{"formula": "tetragonal WO3", "sg": "P-421m", "xc": "DFT-PBEsol", "cell volume (16 atoms) [Å³]": 223.3}
{"formula": "trigonal NaLi5Bi2", "sg": "P3m1", "xc": "DFT-PBEsol", "volume of the unit cell [Å³]": 179.3, "number of atoms in the cell": 8, "volume per atom [Å³]": 22.41}
{"formula": "La2NiS4", "sg": "I4/mmm", "xc": "MACE-MPA-0 (machine-learned potential)", "unit-cell volume (14 atoms) [Å³]": 317.6}
{"formula": "V6RhNi", "sg": "Pm-3", "xc": "PET-OMat-S (machine-learned potential)", "unit cell volume [Å³]": 105.6, "number of formula units Z": 1, "volume per atom [Å³]": 13.20}
{"formula": "monoclinic Sc2Ti2O7", "sg": "C2/m", "xc": "hybrid DFT (HSE06)", "cell volume (22 atoms) [Å³]": 286.7}
{"formula": "Au3Ag2", "sg": "P4/m", "xc": "DFT-PBEsol", "unit cell volume [Å³]": 168.1, "number of formula units Z": 2}
{"formula": "tetragonal GeGa2Se2Te2", "sg": "I-4m2", "xc": "DFT-PBE", "unit cell volume [Å³]": 357.4, "number of atoms in the cell": 14, "volume per atom [Å³]": 25.53}
{"formula": "triclinic La4W6O23F", "sg": "P-1", "xc": "hybrid DFT (HSE06)", "cell volume V (Z = 2) [Å³]": 1038}